DFT results

At the hybrid DFT (HSE06) level, the calcium magnesium iron oxide CaMgFe4O8 (space group P-31m, trigonal) shows a magnetic moment of 0.00 μB/formula unit. According to DFT (r2SCAN), the lithium scandium fluoride LiScF4 (space group I4/mcm, tetragonal) has a net magnetic moment of 0.00 μB/formula unit. According to DFT (r2SCAN), BaS2 (space group I4/mmm) has a magnetic moment per formula unit of 0.00 μB. At the DFT (r2SCAN) level, intermetallic Co4PdCu (space group Cm, monoclinic) (remark: another spin order may be lower) shows a magnetic moment per formula unit of 7.79 μB.